{"formula": "lead tantalum oxide (Pb2Ta2O7)", "sg": "Ima2", "xc": "HSE06 hybrid DFT", "formation energy [eV atom⁻¹]": -2.32}